First-principles data

At the r2SCAN+rVV10 level, Ta3W2Sb (P4/nmm, No. 129) shows a cell volume of 223.4 Å³, a number of formula units Z of 2 and a volume per atom of 18.62 Å³.

At the r2SCAN level, alpha-potassium borohydride (F-43m, No. 216) shows a unit cell volume (Z = 4) of 290.4 Å³.

According to r2SCAN+SOC, LuAgSeTe (R-3m, No. 166) has a unit cell volume (hexagonal axes) of 631.8 Å³ and a number of formula units Z of 6.

According to PBEsol, Co6NiTa2Si2 (P3m1, No. 156) has a conventional cell volume of 130.4 Å³, a number of formula units Z of 1 and a volume per atom of 11.85 Å³.

At the r2SCAN level, Mg6Rh5Zn (Immm) shows a volume of the unit cell (Z = 2) of 359.0 Å³.

According to HSE06, Rh5RuAl6 (Cmmm, No. 65) has a unit cell volume (Z = 2) of 313.1 Å³.

At the r2SCAN level, CsTlTaCl6 (P3m1, No. 156) shows a unit cell volume (9 atoms) of 262.5 Å³.

At the r2SCAN level, HfPtPdCu (I-4m2, No. 119) shows a unit cell volume of 122.9 Å³ and a number of atoms in the cell of 8.

At the r2SCAN level, AcRhF7 (P2_1, No. 4) shows a unit cell volume (Z = 2) of 286.0 Å³.

At the SevenNet-l3i5 (machine-learned potential) level, D019 Ni3Sn shows a unit cell volume of 103.4 Å³ and a number of atoms in the cell of 8.

According to PBEsol, PtCu2Al (Fm-3m, No. 225) has a volume of the conventional unit cell (16 atoms) of 207.4 Å³.

According to r2SCAN, HfWRe2N6 (Amm2) has a unit cell volume (Z = 2) of 228.4 Å³.

At the PBEsol level, TiSiO4 (F-43m) shows a unit cell volume of 494.5 Å³ and a number of atoms in the cell of 24.

At the r2SCAN level, CePt8 (P-31m, No. 162) shows a cell volume V (Z = 1) of 148.0 Å³.

According to r2SCAN+rVV10, Pb3Cu2I8 (C2/m) has a volume of the conventional unit cell (26 atoms) of 993.2 Å³ and a volume per atom of 38.20 Å³.

According to PBEsol, MnFe3N (P4/mmm, No. 123) has a cell volume of 52.14 Å³ and a number of formula units Z of 1.

According to r2SCAN, Sc3As2S (Immm, No. 71) has a volume of the unit cell (12 atoms) of 235.1 Å³.

According to r2SCAN+rVV10, Mn2PaSe6 (C2/m, No. 12) has a unit cell volume (Z = 2) of 439.2 Å³.

At the r2SCAN level, magnesium metasilicate ilmenite shows a unit cell volume (hexagonal axes, 30 atoms) of 262.8 Å³.

At the r2SCAN level, AuLi4 (I4/mmm, No. 139) shows a volume of the unit cell of 172.9 Å³ and a number of formula units Z of 2.

At the r2SCAN+rVV10 level, SmHgMo2O8 (P-1, No. 2) shows a conventional cell volume of 377.0 Å³, a number of atoms in the cell of 24 and a volume per atom of 15.71 Å³.

At the PBEsol level, ZnNbVO6 (Cm) shows a cell volume V (Z = 2) of 206.8 Å³.

At the r2SCAN level, Ag3As (silver arsenide) (Pm-3m, No. 221) shows a unit cell volume of 70.56 Å³ and a number of atoms in the cell of 4.

At the HSE06 level, ScHf2P (Cmcm, No. 63) shows a cell volume V of 314.1 Å³ and a number of formula units Z of 4.

At the MACE-MPA-0 (machine-learned potential) level, Ba2RuAlO6 (Fm-3m) (remark: not the ground state) shows a unit cell volume (Z = 4) of 508.9 Å³ and a volume per atom of 12.72 Å³.

At the OFR2 level, Nb6MnMg (Pm-3, No. 200) shows a unit cell volume of 134.8 Å³, a number of formula units Z of 1 and a volume per atom of 16.85 Å³.

At the rev-vdW-DF2 level, PbInO2Cl (I4mm, No. 107) shows a unit cell volume of 185.3 Å³, a number of formula units Z of 2 and a volume per atom of 18.53 Å³.

At the PBEsol level, NaLaTi2O6 (sodium lanthanum titanate) (C2/m, No. 12) shows a unit-cell volume of 315.0 Å³, a number of atoms in the cell of 20 and a volume per atom of 15.75 Å³.

At the Stillinger-Weber (force field) level, Cd5Hg2S7 (R3m) shows a unit-cell volume (hexagonal axes, Z = 3) of 1047 Å³.

At the PBE level, YNi4B4 (P4_2/nmc, No. 137) shows a cell volume V (18 atoms) of 178.9 Å³ and a volume per atom of 9.940 Å³.

According to r2SCAN+rVV10, BaCuScTe2Se (Cmcm, No. 63) has a unit-cell volume (24 atoms) of 647.5 Å³ and a volume per atom of 26.98 Å³.

According to r2SCAN+rVV10, Eu2SiTe2S2 (P2_1/m, No. 11) has a cell volume of 375.8 Å³, a number of atoms in the cell of 14 and a volume per atom of 26.84 Å³.